Formula	System	Method	Remark	Result
Sb₂Te (0001) (P3̄m1) on Ga₂O₃ (0001) (R3̄c)	-	r2SCAN+rVV10 with HSE06 band edges	this method failed a lab check: a barrier's change between two metals on one substrate	electron barrier 1.60 eV; hole barrier 3.04 eV
W in place of Ti at the interface of TiSi(001) on Si(111)	1.95×10¹⁴ per cm²	r²SCAN	an idealized interface; this method failed its lab check	electron barrier 0.13 eV; hole barrier 0.64 eV
ZnO (0001) covered by Y₃Ge₅	-	r2SCAN with HSE06 band edges	this method failed its lab check	electron barrier -0.34 eV; hole barrier 2.84 eV
Hf₂S (0001) (P6₃/mmc) on GeTe (100) (Fm3̄m)	-	r2SCAN+rVV10 with HSE06 band edges	this method failed a lab check: a barrier's change between two metals on one substrate	electron barrier 0.26 eV; hole barrier 0.02 eV
4H-SiC (0001) covered by VB	-	r2SCAN with HSE06 band edges	this method failed its lab check	electron barrier 1.14 eV; hole barrier 1.99 eV
Cr on BeTe(110)	-	r2SCAN with HSE06 band edges	this method failed a lab check: a barrier's change between two contacts on one III–V crystal; this method failed a lab check: a barrier's change between two nitrides or other such compounds on Si or Ge	electron barrier 1.10 eV; hole barrier 1.30 eV
Pt (111) (Fm3̄m) on ZnO₂H₂ (001) (P2₁2₁2₁), coincidence cell 2	-	r2SCAN+rVV10 with HSE06 band edges	this method failed a lab check: a barrier's change between two metals on one substrate	electron barrier 2.48 eV; hole barrier 2.45 eV
NbPd₃ (101) (I4/mmm) on BN (0001) (P6₃/mmc)	-	r2SCAN+rVV10 with HSE06 band edges	this method failed a lab check: a barrier's change between two metals on one substrate	electron barrier 1.84 eV; hole barrier 3.67 eV
Ni2In on GaP(001)	-	r2SCAN with HSE06 band edges	this method failed its lab check	electron barrier 1.12 eV; hole barrier 1.11 eV
interface between Sb (0001) and Ga₂O₃ (100) (β-gallia structure)	-	r2SCAN+rVV10 with HSE06 band edges	-	electron barrier 0.71 eV
P63/mmc Ti2AlN(0001) on Fm-3m MgO(100)	-	r2SCAN+rVV10 with HSE06 band edges	this method failed a lab check: a barrier's change between two metals on one substrate	electron barrier 2.52 eV; hole barrier 4.17 eV
α-Ga₂O₃ (0001) covered by Er₂Pt	-	r2SCAN with HSE06 band edges	this method failed its lab check; 4f levels left out	electron barrier -0.02 eV; hole barrier 4.64 eV
LaH₂ (110) (Fm3̄m) on MgAl₂O₄ (100) (Fd3̄m), coincidence cell 2	-	r2SCAN+rVV10 with HSE06 band edges	this method failed a lab check: a barrier's change between two metals on one substrate	electron barrier 1.75 eV; hole barrier 5.52 eV
CoAl (110) (Pm3̄m) on CaP (101̄0) (P6̄2m)	-	r2SCAN+rVV10 with HSE06 band edges	this method failed a lab check: a barrier's change between two metals on one substrate	electron barrier 0.33 eV; hole barrier 0.70 eV
VRh₃ (100) (Pm3̄m) on FeAs₂ (101) (Pnnm)	-	r2SCAN+rVV10 with HSE06 band edges	this method failed a lab check: a barrier's change between two metals on one substrate	electron barrier 0.60 eV; hole barrier 0.72 eV
interface between Ir (001) and Zr-terminated SrZrO₃ (101) (orthorhombic perovskite type)	-	r2SCAN+rVV10 with HSE06 band edges	-	electron barrier 2.57 eV
TaP (103) (I4₁md) on In₂O₃ (110) (Ia3̄)	-	r2SCAN+rVV10 with HSE06 band edges	this method failed a lab check: a barrier's change between two metals on one substrate	electron barrier -0.211 eV; hole barrier 2.81 eV
4H-SiC/a-Zr₀.₆Lu₀.₄O₁.₅₄N₀.₁₇ interface	-	r2SCAN with hybrid band edges	a learned potential made the glass; this method failed a lab check: barrier for electrons	electron barrier 0.219 eV
interface between Ru (0001) and CaO (001) (rock salt type)	-	r2SCAN+rVV10 with HSE06 band edges	-	electron barrier 2.60 eV
monolayer WSSe (Se side down) on PdBi2	-	r2SCAN+rVV10 with HSE06 band edges	this method failed a lab check: a barrier's change between two contacts, against spectra	electron barrier 0.658 eV; hole barrier 1.27 eV
3C-SiC (110) covered by RuZn₃	-	r2SCAN with HSE06 band edges	this method failed its lab check	electron barrier 1.01 eV; hole barrier 1.21 eV
Li (110) (Im3̄m) on Cs₂ZrCl₆ (110) (Fm3̄m)	-	r2SCAN+rVV10 with HSE06 band edges	this method failed a lab check: a barrier's change between two metals on one substrate	electron barrier 0.36 eV; hole barrier 4.57 eV
TiCu on GaN(0001)	-	r2SCAN with HSE06 band edges	this method failed its lab check	electron barrier 0.69 eV; hole barrier 2.46 eV
Pm-3m VTc(100) on P4/nmm CaHCl(001)	-	r2SCAN+rVV10 with HSE06 band edges	this method failed a lab check: a barrier's change between two metals on one substrate	electron barrier 1.16 eV; hole barrier 3.76 eV
AlGaN₂ (0001̄) covered by TaPt₂	-	r2SCAN with HSE06 band edges	this method failed its lab check	electron barrier 2.29 eV; hole barrier 1.89 eV
interface between Cr (110) and ZrO₂ (100) (polar orthorhombic hafnia structure)	-	r2SCAN+rVV10 with HSE06 band edges	-	electron barrier 1.28 eV
GaN (0001) covered by AuGa₂	-	r2SCAN with HSE06 band edges	this method failed its lab check	electron barrier 1.07 eV; hole barrier 2.08 eV
1L-MoSSe (Se side down) contacted by Co (101̄0)	-	r2SCAN+rVV10 with HSE06 band edges	this method failed a lab check: a barrier's change between two contacts, against spectra	electron barrier 0.795 eV; hole barrier 1.152 eV
1L-ZrNCl contacted by Ru (0001)	-	r2SCAN+rVV10 with HSE06 band edges	this method failed a lab check: a barrier's change between two contacts, against spectra	electron barrier 0.0339 eV; hole barrier 2.85 eV
interface between Cd (0001) and HfO₂ (001) (tetragonal zirconia structure)	-	r2SCAN+rVV10 with HSE06 band edges	-	electron barrier 1.25 eV
Si (111) covered by Sc₅Si₃, with interfacial Au	-	r2SCAN with HSE06 band edges	this method failed its lab check	electron barrier 0.27 eV; hole barrier 0.85 eV
Fm-3m Ni(100) on Fm-3m LiF(100)	-	r2SCAN+rVV10 with HSE06 band edges	this method failed a lab check: a barrier's change between two metals on one substrate	electron barrier 5.92 eV; hole barrier 5.93 eV